Computed values

* BaZrN2 (P4/nmm, tetragonal), K-for-Ba substitution, in the growth regime where the defect forms most readily: r2SCAN with HSE06 band edges formation energy in the 0 charge state with the Fermi level at the valence band maximum 2.07 eV, formation energy in the -1 charge state with the Fermi level at the valence band maximum 2.08 eV
* ordered Hf2In0.5Al0.5N (P-6m2, hexagonal): r2SCAN shear modulus μ 108 GPa, modulus of elasticity in tension 265 GPa, transverse contraction ratio 0.23, density 11.3 g/cc, bulk modulus 161 GPa, Ranganathan–Ostoja-Starzewski anisotropy index 0.07
* Lu2CuMnO5 (P-6m2, hexagonal): r2SCAN+U magnetic moment per atom 0.00 μB/atom
* RhCu2 (Cm): r2SCAN electronic density of states at the Fermi level N(EF) 0.53 per eV per atom
* Y4CoGa12 (Im-3m, cubic): r2SCAN E_f -0.57 eV per atom
* C13H12MnN8 (P-1, triclinic): r2SCAN+rVV10 mean atomic volume 10.0 Å³ per atom
* gallium(III) telluride (Cc, monoclinic), Ga-site vacancy, at (0, 0.09, 0), Wyckoff 4a: HSE06 (remark: further charges may be stable) (−/3−) level relative to the valence band maximum 1.07 eV, (−/3−) level's depth below the conduction band minimum 0.28 eV
* Ag2GaCrF8 (Cmmm): r2SCAN+U energy above the hull (EAH) 64 meV/atom, density 4.80 g/cc
* SrCa2F6 (I4/mmm, tetragonal), conduction-band electrons: r2SCAN+SOC S at carrier concentration 1e+18 cm⁻³ and T = 900 K -570 uV/K, S at carrier concentration 1e+19 cm⁻³ and T = 900 K -372 uV/K, S at carrier concentration 1e+20 cm⁻³ and T = 900 K -185 uV/K, S at carrier concentration 1e+21 cm⁻³ and T = 900 K -52 uV/K
* Ba2CaUO6 (P21/c, monoclinic): r2SCAN+SOC electronic band gap at the r2SCAN+SOC level 2.15 eV
* SrNiAs2 (Cmcm, orthorhombic): PBEsol incompressibility 82 GPa
* CrMnGaC (P63mc, hexagonal): r2SCAN average Bader volume of Cr 9.4 Å³, average Bader volume of Mn 10.1 Å³, average Bader volume of Ga 16.8 Å³, average Bader volume of C 9.8 Å³
* BaAg4As2(001) surface (P42/mnm, tetragonal), 8.6 Å slab: PBEsol near-Fermi-level density of states (DOS, window half-width ≈ 0.2 eV) 0.291 states/eV per atom
* DyPo (Fm-3m, cubic): r2SCAN+rVV10 R(450 nm) 21 %, R(550 nm) 19 %, R(633 nm) 38 %, R(650 nm) 41 %
* LiCuHfBr6 (R3, rhombohedral): PBEsol (remark: doubtful: two programs disagree under PBEsol) ν (Hill average) 0.253
* junction between LaInO3 and SrHfO3, pseudomorphic on SrHfO3(001): a dielectric-dependent hybrid+SOC valence band lineup (LaInO3 measured from SrHfO3) 0.635 eV, calculated band gap Eg of LaInO3 4.844 eV, calculated band gap Eg of SrHfO3 6.437 eV